IrPTe [Pbca] / r2SCAN / gap slope with pressure: 10.6 meV/GPa / theoretical gap slope with log volume: -1.68 eV / theoretical least direct gap slope with log volume: -1.87 eV / hydrostatic bulk modulus: 158 GPa